Calculated properties

According to a learned potential, on a structure that the potential relaxed and DFT didn't, Hg3IrO6 in Ia-3 has a MLIP-relaxed volume (no DFT relaxation) of 14.61 Å³ per atom, a formation energy from a machine-learning potential on its own relaxed structure without DFT relaxation of -0.422 eV/atom and an energy relative to competing phases from a machine-learning potential, on a geometry optimized with the potential but not with DFT of 127 meV atom⁻¹. According to a learned potential, on a structure that the potential relaxed and DFT didn't, Ta2SbO6F3 in P6222 has a MLIP-relaxed volume (no DFT relaxation) of 14.91 Å³ per atom, a formation energy from a machine-learning potential on its own relaxed structure without DFT relaxation of -2.705 eV/atom and an energy relative to competing phases from a machine-learning potential, on a geometry optimized with the potential but not with DFT of 41 meV atom⁻¹. At the a learned potential, on a structure that the potential relaxed and DFT didn't level, CaSb<sub>6</sub>S<sub>4</sub> in P-3m1 shows a MLIP-relaxed volume (no DFT relaxation) of 26.53 Å³ per atom, a formation energy from a machine-learning potential on its own relaxed structure without DFT relaxation of -0.498 eV/atom and an energy relative to competing phases from a machine-learning potential, on a geometry optimized with the potential but not with DFT of 94 meV atom⁻¹.